Simulation summary

Sc3Rh4Bi [R-3m] | r2SCAN | number of 3d electrons per scandium atom in filled states: 1.8 | band center ε_3d − E<sub>F</sub> of occupied Sc states: -2.67 eV | number of 4d electrons per rhodium atom in filled states: 8.5 | band center ε_4d − E<sub>F</sub> of occupied Rh states: -2.71 eV | number of 6s electrons per bismuth atom in filled states: 1.7 | band center ε_6s − E<sub>F</sub> of occupied Bi states: -12.00 eV
La<sub>5</sub>GeTe<sub>4</sub> [I4/m] | r2SCAN+rVV10 | EFG tensor eigenvalue V<sub>zz</sub> for Ge: 4.04 ×10²¹ V/m² | η of the EFG at Ge: 0.00 | Ge quadrupolar coupling magnitude: 19.2 MHz | highest Ge NQR frequency: 3.19 MHz | EFG tensor eigenvalue V<sub>zz</sub> for Te: 3.06 ×10²¹ V/m² | η of the EFG at Te: 0.00
Pt<sub>2</sub>RhS<sub>4</sub> [Imma] | r2SCAN | color coordinate L*: 76 | CIE 1976 a* coordinate: -2 | CIELAB b*: 0.00 | C*<sub>ab</sub>: 2
La<sub>2</sub>FePt<sub>3</sub>Ge<sub>4</sub> [P-4m2] | r2SCAN | D(E<sub>F</sub>): 0.44 per eV per atom
NaFeS2 [C2/m] | r2SCAN+rVV10 shifted to the HSE06 gap | calculated optical absorption onset relative to E<sub>g</sub>: 0.18 eV | threshold energy for direct absorption of 10 per micrometer: 2.94 eV | α<sub>dir</sub>(589 nm): 0.00 per μm | photovoltaic efficiency limit of a 0.5 μm film from direct optical transitions: 8.6 %
URh₂Si₂ [No. 69], under biaxial strain of +2.25% in the (110) plane | r2SCAN | magnetic moment: 0.00 μB/atom
ScWMo [Imma] | r2SCAN | elastic constant C<sub>11</sub>: 256 GPa | elastic constant C<sub>12</sub>: 127 GPa | elastic constant C<sub>13</sub>: 144 GPa | elastic constant C<sub>22</sub>: 278 GPa | elastic constant C<sub>23</sub>: 146 GPa | elastic constant C<sub>33</sub>: 248 GPa
Cs<sub>2</sub>Si(OH)<sub>6</sub> [R-3] | r2SCAN shifted to the HSE06 gap | threshold energy for direct absorption of 1 per micrometer: 6.31 eV | calculated optical absorption onset relative to E<sub>g</sub>: 0.24 eV | threshold energy for direct absorption of 10 per micrometer: 7.35 eV | α<sub>dir</sub>(589 nm): 0.00 per μm | photovoltaic efficiency limit of a 0.5 μm film from direct optical transitions: 0.0 %
In<sub>6</sub>GaSn [P-1] | r2SCAN | Drude plasma energy ħΩ_p: 8.59 eV | v<sub>F</sub>,rms: 13.3 ×10⁵ m/s | ρλ: 9.27 ×10⁻¹⁶ Ω m² | lowest plasma frequency ω<sub>p</sub>: 8.05 eV | maximum plasma energy ħω_p: 9.03 eV | ρ<sub>0λ</sub> along the best axis: 8.42 ×10⁻¹⁶ Ω m²
IrSi (011) (Pnma)/ZnF<sub>2</sub> (101) (P4<sub>2</sub>/mnm) interface | r2SCAN+rVV10 | shortest interatomic distance across the interface: 1.64 angstrom | interface dipole barrier: 0.422 eV
nitrous oxide (N<sub>2</sub>O) [Pnma] | HSE06+D3 (remark: relaxed again to an a axis 7% longer than its try's) | highest Γ-point phonon frequency without LO–TO splitting (HSE06): 2397 1/cm | Raman scattering efficiency of the strongest peak above 50 cm⁻¹ (HSE06): 309.6 10⁻⁹ per cm and steradian | area of the most intense Raman band as a percentage of the total spectral area (HSE06): 49 % | total Raman dS/dΩ (HSE06, non-LO modes with ω > 50 cm⁻¹): 629.8 10⁻⁹ per cm and steradian
La2Ni3Ga [Fmmm] | r2SCAN | mean Bader charge on lanthanum atoms: 1.41 e | mean Bader charge on nickel atoms: -0.78 e | mean Bader charge on gallium atoms: -0.48 e
Hf<sub>x</sub>Ti<sub>1−x</sub>N (x = 0.5) [Fm-3m], random substitutional alloy | r2SCAN | avg. NN spacing (Hf–N): 2.21 angstrom | avg. NN spacing (Ti–N): 2.19 angstrom
yttrium metaborate (YB<sub>3</sub>O<sub>6</sub>) [Ibam] | r2SCAN | elastic constant C<sub>11</sub>: 216 GPa | elastic constant C<sub>12</sub>: 76.7 GPa | elastic constant C<sub>13</sub>: 71.8 GPa | elastic constant C<sub>22</sub>: 262 GPa | elastic constant C<sub>23</sub>: 147 GPa | elastic constant C<sub>33</sub>: 355 GPa
OsAl2 [I4/mmm] | PBE | cell volume per atom: 14.1 A^3/atom
ZrPdAuSn [F-43m] | PET-MAD-S 1.6 (machine-learned potential) | lowest Γ-point phonon frequency excluding acoustic modes (imaginary reported as negative): 60.37 1/cm
L12 TiIr3 [Pm-3m] | r2SCAN | elastic constant C<sub>11</sub>: 475 GPa | elastic constant C<sub>12</sub>: 243 GPa | elastic constant C<sub>44</sub>: 250 GPa
GeBiTe<sub>2</sub>Se [C2], +1% equibiaxial strain in (001) | rVV10 | lowest Γ-point phonon frequency excluding acoustic modes (imaginary reported as negative): 19.98 1/cm
In<sub>2</sub>ZrBr<sub>6</sub> [P4/mnc] | r2SCAN+rVV10 | number of 5s electrons per indium atom in filled states: 2.0 | indium 5s band centre (filled states only, valence band top at zero): -2.09 eV | number of 5p electrons per indium atom in filled states: 0.7 | number of 4d electrons per zirconium atom in filled states: 2.5 | number of 4p electrons per bromine atom in filled states: 5.3 | bromine 4p band centre (filled states only, valence band top at zero): -2.08 eV
Ba<sub>2</sub>PuO<sub>3</sub>N [Immm] | r2SCAN | EFG tensor eigenvalue V<sub>zz</sub> for Ba: -10.2 ×10²¹ V/m² | η of the EFG at Ba: 0.53 | Ba quadrupolar coupling magnitude: 58.0 MHz | highest Ba NQR frequency: 30.3 MHz | EFG tensor eigenvalue V<sub>zz</sub> for N: 2.43 ×10²¹ V/m² | η of the EFG at N: 0.62
Cu<sub>3</sub>O<sub>2</sub> [R-3m] | r2SCAN-L | magnetic moment: 0.17 μB/atom
CsUAgSe3 [Cmcm] | HSE06 | magnetic moment: 0.33 μB/atom
Te<sub>2</sub>SeO<sub>7</sub> [Pmn2<sub>1</sub>] | r2SCAN | bulk modulus K: 28 GPa
BaSrZn [I4mm] | r2SCAN | saturation magnetisation μ_0M_s: 0.011 T | Fermi-level spin polarization: -16 %
C8H10N4O2 [P-1] | HSE06 | calculated bandgap: 2.53 eV
rocksalt barium oxide [Fm-3m], -1% equibiaxial strain in (001) | r2SCAN | crystallographic density D<sub>x</sub>: 6.058 g/cm3 | avg. NN distance r<sub>NN</sub>: 2.743 angstrom | shortest O–neighbor distance in the first coordination shell: 2.743 angstrom | distance from O to its farthest first-shell neighbor: 2.792 angstrom | relative change in the (001) interplanar spacing: 0.746 % [expt.: unstrained BaO (halite type, Fm-3m): density = 6.02 g/cm³]
ScPd<sub>4</sub>Zn<sub>3</sub> [R-3m] | r2SCAN | color coordinate L*: 76 | CIE 1976 a* coordinate: 5 | CIELAB b*: 2 | C*<sub>ab</sub>: 5
TaZn<sub>3</sub> [Pm-3m] | r2SCAN | formation energy per atom: -0.11 eV atom⁻¹
RhSbAs [P2<sub>1</sub>/c] | HSE06 + spin-orbit coupling | intrinsic conductivity per unit relaxation time (σ/τ) along the best-conducting principal axis at T = 300 K: 6e-05 ×10¹⁸ per Ω m s | intrinsic conductivity per unit relaxation time (σ/τ) along the best-conducting principal axis at T = 600 K: 0.061 ×10¹⁸ per Ω m s | intrinsic conductivity per unit relaxation time (σ/τ) along the best-conducting principal axis at T = 900 K: 0.79 ×10¹⁸ per Ω m s | undoped electrical conductivity normalised by relaxation time τ (second principal axis, 300 K): 3e-05 ×10¹⁸ per Ω m s | undoped electrical conductivity normalised by relaxation time τ (second principal axis, 600 K): 0.034 ×10¹⁸ per Ω m s | undoped electrical conductivity normalised by relaxation time τ (second principal axis, 900 K): 0.48 ×10¹⁸ per Ω m s
Ti4WIn3 [P4/mmm] | r2SCAN | formation energy per atom: -0.20 eV atom⁻¹
W<sub>3</sub>Rh<sub>5</sub> [Cmmm] | r2SCAN | formation energy per atom: -0.16 eV atom⁻¹
SnGe<sub>11</sub> [Pmm2] | GFN1-xTB (tight binding) | DOS near E<sub>F</sub> (about ±0.4 eV): 0.070 states/eV per atom